Simulation summary

Task: estimate the r2SCAN result for monoclinic Sn₃B₄O₉ [P2₁/c, #14].
Answer: formation energy -2.1 eV/atom

Task: estimate the r²SCAN+rVV10 result for tetragonal La₈Bi₅As [I-4, #82].
Answer: mean Bader effective charge QB of La 1.28 e, mean Bader effective charge QB of Bi -1.68 e and mean Bader effective charge QB of As -1.86 e

Q: What does r2SCAN give for hexagonal ThPtAl [P-62m, #189]?
A: The Pt–Al nearest-neighbor distance is 2.68 angstrom and the Th–Pt nearest-neighbor distance is 3.02 angstrom.

Q: What does r²SCAN+U give for rhombohedral CoAlO₃ [R-3, #148]?
A: The density of states effective mass for electrons is 7.8 m0, the conduction band effective density of states Nc at 300 K is 5.4e+20 cm⁻³, the gap to the next-higher conduction band is 0.12 eV, the mh* is 4.8 m0, the DOS effective mass m*_DOS (holes) is 21 m0 and the effective valence band density of states (300 K) is 2.5e+21 cm⁻³.

Q: What does r²SCAN+rVV10 give for Rb4PaU3S8 [R-3m]?
A: The mean Bader effective charge QB of Rb is 0.78 e, the mean Bader effective charge QB of Pa is 2.07 e, the mean Bader effective charge QB of U is 1.88 e and the mean Bader effective charge QB of S is -1.35 e.

Q: What does r2SCAN give for Cr4Ge2CN [P-3m1] (spins ferromagnetic)?
A: The mean atomic volume is 12 A^3/atom.

Task: estimate the r2SCAN result for monoclinic YFeC₂ [Cc, #9].
Answer: electronic density of states at the Fermi level N(EF) 0.11 per eV per atom

Task: estimate the HSE06 result for a native Te interstitial (Teᵢ) in monoclinic Ga₂Te₃ [Cc, #9].
Answer: (0/2+) charge transition level above the VBM 0.15 eV and (0/2+) charge transition level below the CBM 1.20 eV

Task: estimate the r2SCAN result for tetragonal SrPdCuSbAs [P4/nmm, #129].
Answer: C_abs/V of a small sphere in water (400–700 nm) 23 μm²/μm³ and C_abs/V of a small sphere in water (700–1350 nm) 7.2 μm²/μm³

Task: estimate the r²SCAN with HSE06 band edges result for interstitial Te in BaPdTeO6 [P312] (remark: further charges may be stable).
Answer: (3+/4+) charge transition level above the VBM 0.99 eV, (3+/4+) charge transition level below the CBM 2.32 eV, (2+/3+) charge transition level above the VBM 1.23 eV, (2+/3+) charge transition level below the CBM 2.09 eV and (1+/2+) charge transition level above the VBM 1.58 eV

Q: What does r2SCAN give for orthorhombic Ni₆Pt₅Ge [Immm, #71]?
A: The Ge 4p electron count per atom (filled states) is 3.0 and the centroid of the occupied Ge 4p PDOS (EF = 0) is -5.00 eV.

Q: What does r2SCAN give for tetragonal ZrTiRh₂ [P4/mmm, #123]?
A: The reflectivity at 450 nm is 45 %, the reflectivity at 550 nm is 53 %, the reflectivity at 633 nm is 57 % and the reflectivity at 650 nm is 57 %.

Task: estimate the TASK result for trigonal Ca₅TaSb₃O₁₅ [P3m1, #156].
Answer: calculated band gap 2.8 eV

Q: What does r²SCAN+U give for ErMn2O5 [Pbam] (at 600 K)?
A: The cubic anharmonic force as a percentage of the harmonic force at classical thermal displacements is 19, the four-phonon share of heat-carrying phonon scattering in per cent is 8 and the 100 × κC/(κP + κC) is 14.

Task: estimate the r²SCAN+U result for cubic Ba₂YCrO₆ [Fm-3m, #225].
Answer: net spin moment 0.1 μB per atom

Q: What does r²SCAN+rVV10 give for 3R-ZrCl₂?
A: The 11 component of the elastic stiffness tensor in Voigt notation is 145 GPa, the 12 component of the elastic stiffness tensor in Voigt notation is 27.9 GPa, the 13 component of the elastic stiffness tensor in Voigt notation is 11.7 GPa, the 33 component of the elastic stiffness tensor in Voigt notation is 39.8 GPa, the 44 component of the elastic stiffness tensor in Voigt notation is 9.1 GPa and the 14 component of the elastic stiffness tensor in Voigt notation is 2.2 GPa.

Task: estimate the r²SCAN shifted to the HSE06 gap result for BeSiAsP [Cc].
Answer: refractive index at 589 nm nearly normal to the bc plane 3.21, refractive index for 589 nm light polarised parallel to the b-axis 3.24 and index of refraction at 589 nm for light polarized 8° from the c-axis 3.26

Task: estimate the MS-B86bl result for a neutral Pd vacancy defect (Vac_{Pd}) (3-fold site) in triclinic Pd₅S₂ [P-1, #2] (28 atoms per supercell).
Answer: DOS near EF (about ±0.4 eV) 0.587 states/eV per atom

Q: What does r²SCAN+rVV10 give for orthorhombic HfSi(110) on tetragonal Cu₂HgGeS₄(110)?
A: The shortest distance across the interface is 2.21 angstrom and the interfacial dipole energy is -1.71 eV.

Task: estimate the HSE06 result for hexagonal YPd₂Al [P6₃/mmc, #194] (sheared by +1.12% between the [11-20] and [1-100] axes).
Answer: lowest zone-center optical phonon frequency (negative if imaginary) 73.25 cm-1

Task: estimate the r2SCAN result for orthorhombic SnSb₄O₁₂ [Pbcn, #60].
Answer: formation energy -1.3 eV/atom

Task: estimate the r2SCAN result for YHSe [P-6m2].
Answer: constant-volume specific heat capacity at 298 K 0.311 J/g·K

Q: What does PBEsol give for rhombohedral Pd₆TeS₅ [R32, #155]?
A: The formation energy is -0.3 eV/atom.

Q: What does r2SCAN give for NiAs-type NiTe [P6₃/mmc, #194]?
A: The net spin moment is 0.0 μB per atom.